ordered CuAlTe1.5Se0.5 in C2, monoclinic
functional: the RPA on the bulk modulus (on r2SCAN's orbitals)
RPA bulk modulus: 64.3 GPa